Calculated properties

When a 2D form of MoTe<sub>2</sub> (+0.8% biaxial strain in its plane) is calculated with PBEsol+DMFT, the maximum dynamically screened moment of a d shell in the paramagnetic state is 0.057 μB, the maximum short-time (τ = 0) d-shell moment is 1.756 μB and the quasiparticle mass enhancement is 1.077.
When ScCo<sub>2</sub>Al<sub>10</sub> [Cmcm] is calculated with r²SCAN, the small-sphere absorption in water over the 400–700 nm range is 9.5 μm²/μm³ and the small-sphere absorption in water over the 700–1350 nm range is 3.3 μm²/μm³.
When Sr<sub>4</sub>PtZn<sub>3</sub> [Pmm2] is calculated with r²SCAN (remark: metallic, and in good metals electrons carry most of the heat), the B/G is 2.15, the P-wave velocity V<sub>P</sub> is 3.12 km s⁻¹, the v<sub>t</sub> is 1.67 km s⁻¹, the mean sound velocity v<sub>m</sub> is 1.86 km s⁻¹, the Debye temp. is 179 K and the minimum phonon thermal conductivity is 0.37 W/m-K.
When RuNi<sub>2</sub>Ge<sub>3</sub> [P4/mmm] is calculated with HSE, the ΔH<sub>f</sub> is -0.16 eV per atom.